Simulation summary

When AlLiB4 (P6/mmm) is calculated with isotropic Eliashberg theory in r²SCAN, the r2SCAN-based critical temperature within the isotropic Migdal–Eliashberg formalism is 12.8 K.